Computed values

r2SCAN gives CaPd2Cd2 (space group I4/mmm) a CIELAB chroma C*ab of 9, a CIELAB lightness of 84, an a* of 0.00, a yellowness (b*) of 9 and a lowest plasma energy ħω_p over all polarisations of 5.29 eV.
r²SCAN+U predicts that KFe4O7 (space group P312) has a magnetic moment of 0.00 μ_B/atom.